CuCo<sub>2</sub>Ti<sub>3</sub> (P4/mmm), under biaxial strain of +3% in the (001) plane
functional: PBEsol+DMFT
largest long-lived d-shell local moment in the paramagnetic state: 0.436 μB
instantaneous d-shell moment (maximum over sites): 1.658 μB
quasiparticle mass enhancement: 1.502

wurtsalt ZnZrN2 (P3m1)
functional: r2SCAN, for one domain at 0 K
magnitude of d<sub>33</sub> along [001]: 1.6 pC/N

VYO<sub>4</sub> (I4<sub>1</sub>/amd), electrons in the conduction band
functional: r2SCAN with spin–orbit coupling
S (900 K, doping 1e+18 cm⁻³): -664 μV/K
S (900 K, doping 1e+19 cm⁻³): -466 μV/K
S (900 K, doping 1e+20 cm⁻³): -271 μV/K
S (900 K, doping 1e+21 cm⁻³): -105 μV/K

Ta3Si5C8 (P3m1), Nb substituting for Ta (site 1 of 3), 11.1% Nb
functional: r²SCAN
N(E) within ~0.4 eV of E<sub>F</sub>: 0.285 states/eV per atom

MgGa2S4 (I-4)
functional: r²SCAN
elastic constant C<sub>16</sub>: -2.7 GPa

rhombohedral SbSiTe₃ (R3̄), substitutional I on the Te site (I_Te), in the growth that favours it most
functional: r2SCAN+rVV10 with HSE06 band edges
defect formation energy ΔH<sub>D</sub>,q (q = +1, E<sub>F</sub> = E<sub>V</sub>): 0.84 eV
defect formation energy ΔH<sub>D</sub>,q (q = -1, E<sub>F</sub> = E<sub>V</sub>): 2.51 eV

MgCa<sub>2</sub>SrO<sub>4</sub> (Cmmm)
functional: GGA-PBEsol
average volume per atom: 13 Å³ per atom

1T-PtTe<sub>2</sub>
functional: r²SCAN
electron–phonon coupling constant λ: 0.34
percentage of the electron-phonon coupling constant λ from the three lowest branches: 49 %
superconducting critical temperature T<sub>c</sub>: 0.00 K
T<sub>c</sub>^aniso: 0.00 K
renormalized Sommerfeld coefficient γ<sub>0</sub>(1 + λ<sub>ep</sub>): 3.5 mJ/(K² mol of formula units)
DOS at E<sub>F</sub> summed over both spin channels: 0.37 per eV per atom